r²SCAN gives Sc₅IrPt₂In₂ (space group P4/mbm, tetragonal) an imaginary part of the interband dielectric function at 3 eV of 13 and an imaginary part of the interband dielectric function at 5 eV of 9.6.